Computed values

Hf$_2$NiTa in P4/mmm / optPBE-vdW / volume of the unit cell 72.85 Å³ / number of atoms in the cell 4
AlIn$_2$N$_3$ in P-3m1 / DFT-PBEsol / volume of the unit cell (6 atoms) 66.84 Å³
Ba3Y in P-6m2 / vdW-DF3-opt1 / unit-cell volume 184.6 Å³ / number of formula units Z 1
Ba6Al2TeO12 in Fmmm / r2SCAN+rVV10 / unit cell volume (84 atoms) 1272 Å³